Computed values

VMo2 [No. 12] / r²SCAN / mean Bader charge (V): 0.68 e / mean Bader charge (Mo): -0.34 e
Ag5CdCl12 [P-1] / r²SCAN+rVV10 / mean Bader charge (Ag): 0.84 e / mean Bader charge (Cd): 1.21 e / mean Bader charge (Cl): -0.45 e